DFT results

Formula; Space group; Theory; ν of the strongest IR band [cm^-1]; Highest infrared intensity among the vibrational modes [km/mol]; sum of IR intensities [km/mol]; Highest infrared-active longitudinal optical mode frequency [cm^-1]
Ca3Si9B36C; R3m, rhombohedral; r2SCAN; 910; 937; 7431; 1060